First-principles data

When ordered Sr2Au3Al0.5Ga0.5 [Fmm2, no. 42] is calculated with PET-OMAD-S (machine-learned potential), the volume of the unit cell is 1178 Å³, the number of atoms in the cell is 48 and the volume per atom is 24.54 Å³. We ran DFT-PBEsol on ordered Ga0.5Al0.5N [P3m1, no. 156] and found that its unit cell volume (4 atoms) is 43.70 Å³ and its volume per atom is 10.93 Å³. We ran DFT-PBEsol on ordered Si0.5Sn0.5 [P4_322, no. 95] and found that its cell volume V is 213.5 Å³ and its number of atoms in the cell is 8. We ran DFT-r2SCAN on LiAlSiS4 [I222] and found that its conventional cell volume (Z = 2) is 318.4 Å³.